Simulation summary

- P2Sc6SiTe3 (space group C2/m): r²SCAN formation energy -1.42 eV per atom